Pt$_2$IrS$_6$ in No. 12 | r2SCAN+rVV10 | enthalpy of formation -0.4 eV/atom
hafnon (hafnium(IV) silicate), N$_\text{O}$ | r2SCAN meta-GGA | ε(2+/+) − E$_v$ 0.16 eV | ε(+/0) − E$_v$ 0.56 eV | ε(0/-) − E$_v$ 1.80 eV